Computed values

HSE06 hybrid DFT run on Ca₂BiVO₆ [No. 36], Pb-for-Bi substitution finished: transition level above valence band (+1/0) = 0.96 eV, transition level below conduction band (+1/0) = 3.24 eV, transition level above valence band (0/-1) = 1.23 eV, transition level below conduction band (0/-1) = 2.97 eV
HSE06 hybrid DFT run on RbPt₂S₃ [No. 166], O-for-S substitution (remark: further charges may be stable) finished: transition level above valence band (0/-1) = 2.16 eV, transition level below conduction band (0/-1) = 0.01 eV
r2SCAN meta-GGA run on HfZrO4 [Pc], Ga on Hf's site next to Mg on Hf's site, an ordered alloy (remark: the host may rearrange around Ga_Hf–Mg_Hf(-1)) finished: transition level above valence band (-1/-3) = 0.64 eV
HSE06 hybrid DFT run on A-type lanthanum oxide, complex formed by a H interstitial and a Hf-for-La substitution finished: transition level above valence band (+2/0) = 3.36 eV, transition level below conduction band (+2/0) = 1.95 eV
r²SCAN+rVV10 with HSE06 band edges run on cubic cesium potassium antimonide, O-for-Sb substitution finished: transition level above valence band (+1/0) = 0.91 eV, transition level below conduction band (+1/0) = 0.86 eV
HSE06 hybrid DFT run on AgBO2 [Cc], Cd on Ag's site finished: transition level above valence band (+1/-1) = 1.46 eV, transition level below conduction band (+1/-1) = 1.31 eV
r²SCAN+rVV10 with HSE06 band edges run on I-copper tungsten sulfide, F-for-S substitution finished: transition level above valence band (+1/0) = 1.30 eV, transition level below conduction band (+1/0) = 1.03 eV, transition level above valence band (0/-1) = 2.17 eV, transition level below conduction band (0/-1) = 0.16 eV
HSE06 hybrid DFT run on calcium hydroxychloride [No. 186], N-for-O substitution finished: transition level above valence band (+3/+2) = 0.57 eV, transition level below conduction band (+3/+2) = 6.32 eV, transition level above valence band (+2/+1) = 1.20 eV, transition level below conduction band (+2/+1) = 5.70 eV, transition level above valence band (+1/0) = 2.24 eV, transition level below conduction band (+1/0) = 4.66 eV
r²SCAN with HSE06 band edges run on Ba₄Ga₂O₇ [No. 14], Ga interstitial finished: transition level above valence band (+3/+1) = 2.63 eV, transition level below conduction band (+3/+1) = 2.41 eV, transition level above valence band (+1/-1) = 3.88 eV, transition level below conduction band (+1/-1) = 1.16 eV, transition level above valence band (-1/-2) = 4.01 eV, transition level below conduction band (-1/-2) = 1.04 eV
PBE0 run on monoclinic HfO2 [P21/c], Si on Hf's site next to Y on Hf's site (remark: some electrons of Si_Hf–Y_Hf(-2) may be the host's own; some electrons of Si_Hf–Y_Hf(-3) may be the host's own) finished: transition level above valence band (-2/-3) = 5.62 eV
HSE06 hybrid DFT run on Hf₂RhIrAs₂ [No. 6], H interstitial finished: transition level above valence band (+1/0) = 0.56 eV, transition level below conduction band (+1/0) = 0.00 eV
r²SCAN with HSE06 band edges run on indium antimonate [No. 14], Mg-for-In substitution (remark: further charges may be stable) finished: transition level above valence band (0/-1) = 0.97 eV, transition level below conduction band (0/-1) = 1.76 eV
DD-RSH-CAM run on potassium triniobate [No. 63], Ni-for-Nb substitution (remark: further charges may be stable) finished: transition level above valence band (+3/+1) = 1.29 eV, transition level below conduction band (+3/+1) = 4.40 eV, transition level above valence band (+1/-2) = 2.81 eV, transition level below conduction band (+1/-2) = 2.88 eV
r²SCAN+rVV10 with HSE06 band edges run on HgCd3Se4 [P-43m], La on Hg's site (remark: further charges may be stable) finished: transition level above valence band (+1/0) = 1.06 eV, transition level below conduction band (+1/0) = 0.01 eV
r²SCAN with HSE06 band edges run on Ca2NF [Fd-3m], interstitial N finished: transition level above valence band (-2/-3) = 1.67 eV, transition level below conduction band (-2/-3) = 1.33 eV
HSE06 hybrid DFT run on w-aluminum nitride, complex formed by an Al monovacancy and a Si-for-Al substitution finished: transition level above valence band (-1/-2) = 2.42 eV, transition level below conduction band (-1/-2) = 3.18 eV
r²SCAN+rVV10 with HSE06 band edges run on KNaTe [No. 62], K interstitial finished: transition level above valence band (+1/0) = 2.84 eV, transition level below conduction band (+1/0) = 0.06 eV
HSE06 hybrid DFT run on 3C-silicon carbide [No. 216], complex formed by a H interstitial and a N-for-C substitution finished: transition level above valence band (+2/0) = 1.20 eV, transition level below conduction band (+2/0) = 1.03 eV
r²SCAN with HSE06 band edges run on 2H-CuAlO2 [P63/mmc], Al on Cu's site finished: transition level above valence band (0/-1) = 3.09 eV, transition level below conduction band (0/-1) = 0.40 eV
r²SCAN with HSE06 band edges run on Mg₂CdO₃ [No. 164], N-for-O substitution, site 2d at 1/3 2/3 0.81 finished: transition level above valence band (0/-1) = 1.97 eV, transition level below conduction band (0/-1) = 1.68 eV
HSE06 hybrid DFT run on cation-ordered rock-salt lithium orthoniobate, antisite Nb on the Li sublattice finished: transition level above valence band (+4/+3) = 3.02 eV, transition level below conduction band (+4/+3) = 2.62 eV, transition level above valence band (+3/+2) = 3.18 eV, transition level below conduction band (+3/+2) = 2.46 eV, transition level above valence band (+2/+1) = 3.99 eV, transition level below conduction band (+2/+1) = 1.65 eV
r²SCAN with HSE06 band edges run on Cu6TaNbSe8 [F-43m], Cu on Nb's site finished: transition level above valence band (-1/-2) = 1.99 eV, transition level below conduction band (-1/-2) = 0.31 eV
DD-RSH-CAM run on K4Na2Si6O15 [C2/c], Tb on Na's site (remark: further charges may be stable; 4f levels left out) finished: transition level above valence band (+2/+1) = 6.99 eV, transition level below conduction band (+2/+1) = 2.04 eV
r²SCAN+rVV10 with HSE06 band edges run on wurtzite AlSb [P63mc], Sb vacancy (remark: further charges may be stable) finished: transition level above valence band (+1/-1) = 0.57 eV, transition level below conduction band (+1/-1) = 1.07 eV, transition level above valence band (-1/-3) = 1.00 eV, transition level below conduction band (-1/-3) = 0.64 eV